Computed values

Cu$_2$ZnGaTe$_4$ [I$\bar{4}$2m] | r²SCAN+rVV10 | net magnetization: 0.00 μ_B/atom